First-principles data

* Sr2CaBi2 (P-3m1): r2SCAN + spin-orbit coupling (remark: The undoped crystal's own electrons and holes change the coefficient by 10 μV/K or more up to 10¹⁸ per cm³ at 600 K and up to 10¹⁹ at 900 K, and the second set's often at heavier doping and lower temperature too. Those values hang on the gap, and on giving electrons and holes the same relaxation time. r2SCAN usually makes a gap too narrow. HSE06 gives these bands a gap of 0.32 eV) intrinsic carrier density at 300 K 1.1e+15 per cm³, intrinsic carrier density at 600 K 2.5e+17 per cm³, intrinsic carrier density at 900 K 2.6e+18 per cm³
* Ba3Mg2Cu2Sb4 (P-3m1): HSE06 + spin-orbit coupling intrinsic carrier density at 300 K 2.5e+14 per cm³, intrinsic carrier density at 600 K 1.9e+17 per cm³, intrinsic carrier density at 900 K 2.3e+18 per cm³